{"formula": "manganese iron oxide MnFeO4", "sg": "P2/c, #13", "xc": "r2SCAN+U", "unit cell volume (12 atoms) [Å³]": 114.2, "volume per atom [Å³]": 9.520}
{"formula": "barium indium phosphide BaIn2P2", "sg": "P2/m, #10", "xc": "r2SCAN+rVV10", "unit cell volume (20 atoms) [Å³]": 549.8}
{"formula": "ZrVC2", "sg": "R-3m", "xc": "optB88-vdW", "unit cell volume (hexagonal axes) [Å³]": 131.6, "number of formula units Z": 3, "volume per atom [Å³]": 10.96}
{"formula": "magnesium lanthanum oxide MgLa2O4", "sg": "Cmce, #64", "xc": "r2SCAN meta-GGA", "unit cell volume (28 atoms) [Å³]": 384.8, "volume per atom [Å³]": 13.74}
{"formula": "Mn-Ir compound Mn2Ir", "sg": "I4/mmm, #139", "xc": "r2SCAN meta-GGA", "unit cell volume (Z = 2) [Å³]": 84.78}
{"formula": "Sb2AsS2", "sg": "C2/m", "xc": "r2SCAN+rVV10", "unit cell volume (20 atoms) [Å³]": 490.8}
{"formula": "Nb-Ta compound Nb5Ta", "sg": "P-62m, #189", "xc": "PET-OMAD-S (machine-learned potential)", "unit cell volume (Z = 1) [Å³]": 108.3, "volume per atom [Å³]": 18.05}
{"formula": "tungsten chromium boride WCrB8", "sg": "C2/m, #12", "xc": "DFT (PBE)", "unit cell volume [Å³]": 161.0, "number of formula units Z": 2}
{"formula": "LiBO2", "sg": "P21/c", "xc": "PBE0", "unit cell volume (Z = 4) [Å³]": 152.6}
{"formula": "Co-Rh-Al compound Co3Rh3Al2", "sg": "P4/mmm, #123", "xc": "r2SCAN meta-GGA", "unit cell volume [Å³]": 100.3, "number of atoms in the cell": 8, "volume per atom [Å³]": 12.54}
{"formula": "niobium manganese chromium boride Nb4MnCrB4", "sg": "P4/m, #83", "xc": "OFR2", "unit cell volume [Å³]": 111.9, "number of atoms in the cell": 10, "volume per atom [Å³]": 11.19}
{"formula": "A-type Y2O3", "xc": "DFT (PBEsol)", "unit cell volume (5 atoms) [Å³]": 66.25, "volume per atom [Å³]": 13.25}
{"formula": "Ti-Nb-Al compound Ti2NbAl", "sg": "Fm-3m, #225", "xc": "DFT (PBE)", "unit cell volume [Å³]": 269.9, "number of atoms in the cell": 16, "volume per atom [Å³]": 16.87}
{"formula": "Zn2Li2AsP", "sg": "Cm, #8", "xc": "HSE06 hybrid DFT", "unit cell volume [Å³]": 384.1, "number of formula units Z": 4}
{"formula": "RbSiF5", "sg": "R32", "xc": "r2SCAN meta-GGA", "unit cell volume (hexagonal axes) [Å³]": 329.9, "number of formula units Z": 3}
{"formula": "Pd", "sg": "Im-3m, #229", "xc": "DFT (PBE)", "unit cell volume [Å³]": 30.87, "number of atoms in the cell": 2}
{"formula": "In5K7Sb4O16", "sg": "P2, #3", "xc": "DFT (PBEsol)", "unit cell volume (Z = 1) [Å³]": 553.7, "volume per atom [Å³]": 17.30}
{"formula": "Sr-Pd-Au compound Sr3Pd2Au3", "sg": "P-62m, #189", "xc": "r2SCAN meta-GGA", "unit cell volume [Å³]": 195.7, "number of formula units Z": 1, "volume per atom [Å³]": 24.46}
{"formula": "osmium niobium oxide OsNbO4", "sg": "Pca21, #29", "xc": "r2SCAN meta-GGA", "unit cell volume (Z = 4) [Å³]": 264.2, "volume per atom [Å³]": 11.01}
{"formula": "RhPdGeO6", "sg": "P42nm, #102", "xc": "r2SCAN meta-GGA", "unit cell volume [Å³]": 182.0, "number of atoms in the cell": 18, "volume per atom [Å³]": 10.11}
{"formula": "PbMg2PBr3", "sg": "P4/mmm, #123", "xc": "PET-OMAD-S (machine-learned potential)", "unit cell volume [Å³]": 182.1, "number of atoms in the cell": 7}
{"formula": "MgLa6Pb", "sg": "P1", "xc": "PW91", "unit cell volume [Å³]": 273.9, "number of formula units Z": 1}
{"formula": "Lu3LaS4F4", "sg": "Imm2, #44", "xc": "vdW-DF-cx", "unit cell volume [Å³]": 400.4, "number of atoms in the cell": 24}
{"formula": "W-Nb compound W5Nb3", "sg": "Pm, #6", "xc": "MACE-MPA-0 (machine-learned potential)", "unit cell volume [Å³]": 136.2, "number of atoms in the cell": 8}
{"formula": "yttrium oxide YO", "sg": "F-43m, #216", "xc": "DFT (PBEsol)", "unit cell volume (Z = 4) [Å³]": 141.6, "volume per atom [Å³]": 17.70}
{"formula": "Ti-Ir-Cu compound TiIrCu4", "sg": "F-43m, #216", "xc": "DFT (PBEsol)", "unit cell volume (Z = 4) [Å³]": 294.9}
{"formula": "Y-Rh-Al-Ga compound YRh2AlGa", "sg": "Fmm2, #42", "xc": "r2SCAN meta-GGA", "unit cell volume (Z = 4) [Å³]": 353.8, "volume per atom [Å³]": 17.69}
{"formula": "Zr-Ti-Mg compound Zr2TiMg3", "sg": "P4/mmm, #123", "xc": "r2SCAN meta-GGA", "unit cell volume [Å³]": 125.0, "number of atoms in the cell": 6}
{"formula": "calcium strontium tantalum oxide Ca3SrTa2O9", "sg": "P63/m, #176", "xc": "r2SCAN+D3(BJ)", "unit cell volume (Z = 2) [Å³]": 437.6, "volume per atom [Å³]": 14.59}
{"formula": "Y-Rh-Pd-Ga compound Y3RhPd2Ga3", "sg": "P-62m, #189", "xc": "DFT (PBEsol)", "unit cell volume [Å³]": 170.0, "number of atoms in the cell": 9}
{"formula": "Hf2GeN", "sg": "P63/mmc", "xc": "r2SCAN meta-GGA", "unit cell volume (Z = 2) [Å³]": 121.4, "volume per atom [Å³]": 15.18}
{"formula": "InGa4P4As", "sg": "R3m, #160", "xc": "GFN1-xTB (tight binding)", "unit cell volume (hexagonal axes) [Å³]": 695.0, "number of formula units Z": 3}